At the HSE06 level, a H interstitial defect in CaGe(BO3)2 (space group R-3) shows a (+1/−1) defect level above the top of the valence band of 4.36 eV and a (+1/−1) defect level below the bottom of the conduction band of 2.35 eV.

At the r2SCAN+rVV10 level, CaPb2Cl6 (space group P42/mnm) shows an energy above the hull (EAH) of 62 meV/atom, a cohesive energy of 3.66 eV per atom, a crystallographic density Dx of 3.94 g/cm^3 and a spin-orbit-corrected formation energy per atom of -1.778 eV per atom.

According to r2SCAN, Ni3Sb5Te (space group P2/m) has a maximum ρλ over the transport axes of 23.4 ×10⁻¹⁶ Ω m².

According to r2SCAN, CaCu12 (space group I4/mmm) has a maximum ρλ over the transport axes of 14.4 ×10⁻¹⁶ Ω m².

According to r2SCAN, Ti3Ni2Ga3 (space group P-62m) has an ωp of 2.95 eV, a Fermi-surface rms average of vF of 2.80 ×10⁵ m/s, a resistivity–mean free path product (ρλ) of 16.9 ×10⁻¹⁶ Ω m², a ħω_p,min of 2.17 eV, a maximum Drude plasma frequency of 4.08 eV and a ρ × λ (best axis) of 9.95 ×10⁻¹⁶ Ω m².

According to r2SCAN, Ba4NiGa3 (space group Pmm2) has a 5p-projected electron count per Ba site in the occupied bands of 6.0, an occupied Ba 5p band center relative to the Fermi level of -14.22 eV, a 3d-projected electron count per Ni site in the occupied bands of 9.0, an occupied Ni 3d band center relative to the Fermi level of -1.48 eV, a 4s-projected electron count per Ga site in the occupied bands of 1.4 and an occupied Ga 4s band center relative to the Fermi level of -6.08 eV.

At the r2SCAN level, the SrSeO3 (010) surface (space group Pnma) (O termination above SrSeO, from the bulk band edges) shows a CBM depth below vacuum of 2.31 eV.

According to LAK, Ba3Zr2PbO9 (space group P-3m1) (remark: doubtful) has a hole conductivity effective mass (directional harmonic mean) of 1.287 mₑ.

According to TASK, GeSiS4 (space group I-4) has a calculated energy gap of 3.29 eV.

At the r2SCAN level, InGa3PAs3 (space group R3m) (+3% uniaxial strain along [1-100]) shows a lowest optical phonon frequency at Γ (imaginary shown as negative) of 43.62 cm-1.

At the r2SCAN level, La2Mo3O12 (space group P-421m) shows an electron Fröhlich coupling constant of 5.36, an Eb (electron polaron) of 287 meV, an effective mass of the electron polaron of 10 mₑ and an averaged LO-phonon energy ELO of 49 meV.

At the HSE06 with spin–orbit coupling level, CsCu2Sc3Te6 (space group C2/m) shows a 300 K thermoelectric power (TEP) without doping of 265 uV/K, a 600 K thermoelectric power (TEP) without doping of 120 uV/K and a 900 K thermoelectric power (TEP) without doping of 68 uV/K.

At the r2SCAN level, CaCu4As2 (space group R-3m) shows a shear modulus of 22 GPa and a modulus of elasticity of 61 GPa.

According to r2SCAN+rVV10 with HSE06 band edges, SrF2(110) grown on AgCoO2(10-10) has a band offset VBM(SrF2) − VBM(AgCoO2) of -2.78 eV and a band offset CBM(SrF2) − CBM(AgCoO2) of 3.50 eV.

At the r2SCAN+rVV10 shifted to the HSE06 gap level, LiUBr2Cl4 (space group C2) shows a direct absorption onset at α = 1 μm⁻¹ of 3.33 eV, a calculated absorption onset energy minus bandgap of 0.39 eV, a direct absorption onset at α = 10 μm⁻¹ of 3.61 eV, a direct absorption coefficient at 589 nm of 0.00 per μm and an ideal solar cell efficiency for a 0.5 μm thick absorber with direct absorption only of 2.5 %.

At the r2SCAN level, YMgNiZn (space group F-43m) shows a heat of formation of -0.24 eV per atom.